First-principles data

compound & space group & case & method & remark & result \\
\hline
orthorhombic LaPdAl & Pnma & fixed GdPdAl cell & PBEsol+SOC & - & density of states within about 0.4 eV of the Fermi level 0.497 states/eV per atom \\
tetragonal ordered Ba0.8Ca0.2Te & I4/mmm & (110) biaxial strain, ε = +2.4% & HSE06 hybrid DFT & without LO-TO splitting & top optical phonon 150 cm-1 \\
Hf2Ir5GaB2 & P4/mbm & - & r2SCAN meta-GGA & - & energy of formation -0.83 eV/atom \\
MnRh4Ga3 & Pmmm & - & r2SCAN meta-GGA & - & colour CIELAB (L*) 75; colour CIELAB (a*) 0.00; colour CIELAB (b*) 0.00; colour CIELAB (C*) 0.00 \\
monoclinic Au2SbS2 & C2/m & - & r²SCAN+rVV10 & - & mean electron mass 0.30 m_e \\
rhombohedral Li4SrSb2 & R-3m & - & SCAN0 & - & calculated band gap 2.05 eV \\
hexagonal GdAgSi & P-62m & - & DFT (PBEsol) & - & lattice constant a 6.982 Å; lattice constant c 4.191 Å; density 8.256 g/cm³; mean distance to the nearest neighbour 2.763 Å; shortest distance between two atoms 2.675 Å \\
rhombohedral RbBrO3 & R3m & positive charge carriers (holes) & r²SCAN + spin-orbit coupling & - & highest power factor over relaxation time (300 K) 7.2 ×10¹⁰ W/(m K² s); highest power factor over relaxation time (600 K) 20 ×10¹⁰ W/(m K² s); highest power factor over relaxation time (900 K) 28 ×10¹⁰ W/(m K² s) \\
tetragonal Ta3Rh & P4/mmm & - & r2SCAN meta-GGA & - & nearest neighbours (Ta–Rh) 2.78 Å; nearest neighbours (Ta–Ta) 2.82 Å \\
cubic Cs2AgCeCl6 & Fm-3m & - & r²SCAN+U & - & volume 32.7 Å³/atom \\
tetragonal ScTaO4 & I-4m2 & uniaxial strain ε = -0.75% along [001] & DD-RSH-CAM & - & calculated band gap 5.13 eV \\
monoclinic CaHfSi2O7 & C2 & - & r2SCAN meta-GGA & - & mean Bader charge (Ca) 1.64 e; mean Bader charge (Hf) 2.79 e; mean Bader charge (Si) 3.33 e; mean Bader charge (O) -1.58 e \\